Simulation summary

According to DFT-HSE06, Mg₃Cd₂S₂Te₃ (R3m) ((0001) plane strained biaxially by +2%) has a relative change in the (0001) interplanar spacing of -1.494 %. According to r2SCAN+rVV10, Mo4SeTe7 (P3m1) (-1.2% biaxial strain in the (0001) plane) has a relative change in the (0001) interplanar spacing of 0.642 %. According to DFT-HSE06, Cs₃TlF₄ (cesium thallium fluoride) (R3m) ((0001) plane strained biaxially by +1%) has a relative change in the (0001) interplanar spacing of -1.034 %. According to r2SCAN+D3(BJ), GaInSTe (P3̄m1) ((0001) plane strained biaxially by -1.5%) has a relative change in the (0001) interplanar spacing of 1.007 %.